Computed values

crystal  symmetry  case  functional  remark  valence band maximum below the vacuum level [eV]
cubic Sr3LaP3 (210)  P2_13, #198  outermost layer SrLa, subsurface P, from the bulk band edges  r²SCAN+rVV10  -  3.25
tetragonal MgNiO2 (101)  I4_1/amd, #141  outermost layer NiO, subsurface MgO, from the bulk band edges  HSE06  -  6.25
VOBr  Pmmn  (001) surface  r²SCAN+rVV10  -  5.78
Ba2LaFe3O9  P-3m1  (10-11) surface, ending in half a plane of FeO2 over BaO, from the bulk band edges  HSE06  -  5.26
Ba2HfO4  I4/mmm  (001) surface, 20.0 Å film  PBEsol  -  3.83
orthorhombic Al2BiSbO8 (010)  Cmmm, #65  9.8 Å slab  r²SCAN  -  7.91
SrCo(CO3)2  P-1  (10-2) surface, ending in O over O and SrCoC2O2, from the bulk band edges  HSE06  -  6.51
cubic KNa2Sb (110)  Fm-3m, #225  10.9 Å slab  PBEsol  -  3.17
tetragonal Zn2SeS (100)  P-4m2, #115  outermost layer ZnSe, subsurface ZnS, from the bulk band edges  r²SCAN  -  6.12
YScTe3  P21/m  (10-2) surface, ending in Te over YTe, Sc and Te, from the bulk band edges  r²SCAN+rVV10  -  5.84
monoclinic AgMo3O6(PO4)2 (100)  P2_1/m, #11  outermost layer Ag, subsurface O, from the bulk band edges  HSE06  -  6.76
CdHgSeTe  R3m  (11-20) surface, 4.5 Å film  HSE06  -  5.85
tetragonal ZnIn2Se4 (100)  I-4, #82  -  r²SCAN+rVV10  -  6.08
monoclinic Cd2Zn3S5 (100)  C2, #5  4.4 Å slab  PBEsol+D3(BJ)  -  6.14
orthorhombic RbAgH2Br4 (010)  I222, #23  12.1 Å slab  HSE06  -  6.82
rhombohedral AlGeTe (0001)  R-3m, #166  -  r²SCAN+rVV10  -  5.02
sulvanite Cu3VS4 (111)  -  outermost layer V, subsurface 3 S, from the bulk band edges  r²SCAN  -  4.38
hexagonal YAlCO (11-20)  P6_3mc, #186  outermost layer YAlCO, subsurface YAlCO, from the bulk band edges  HSE06  -  3.92
2H delafossite CuInO2 (10-10)  -  outermost layer CuO2, subsurface 2 In, from the bulk band edges  HSE06  -  5.88
ZrSSe  Pmn21  sheet, 5 layers  r²SCAN+D3(BJ)-ATM  doubtful  6.10
SrZnAsF  P4/nmm  (102) surface  r²SCAN  -  3.55
CaAl2Te4  I422  (100) surface, 12.0 Å film  PBEsol  -  5.56
chalcopyrite AgGaS2 (110)  I-42d, #122  outermost layer S, subsurface AgGa, from the bulk band edges  r²SCAN  -  6.06
weberite-type Pr3NbO7 (001)  -  outermost layer 2 O, subsurface PrNb, from the bulk band edges  r²SCAN  4f levels left out  6.06
orthorhombic Ag2Zr(SeO3)2F2 (131)  Cmce, #64  outermost layer F, subsurface SeO2, from the bulk band edges  HSE06  -  7.08
monoclinic Ag2Ga2Se3S (110)  C2, #5  outermost layer Se, subsurface Ga and Se, from the bulk band edges  r²SCAN  -  5.80
trigonal Mn2SnF6 (11-20)  P-31m, #162  8.3 Å slab  HSE06  -  6.55
monoclinic Bi4SeS5 (201)  C2/m, #12  outermost layer half a plane of Se, subsurface S, from the bulk band edges  r²SCAN+rVV10  -  5.76
alpha-MnMoO4-type CrVO4  C2/m  (001) surface, ending in 2 O over Cr (out of CrO) and 2 O, from the bulk band edges  HSE06  -  8.26
Fr2VOF5  I4mm  (100) surface, 12.7 Å film  r²SCAN  -  7.77
orthorhombic CdBe2Se3 (100)  Fdd2, #43  -  r²SCAN  -  6.14
monoclinic Sm2(CN2)3 (110)  C2/m, #12  outermost layer CN2, subsurface Sm, from the bulk band edges  r²SCAN  4f levels left out  5.84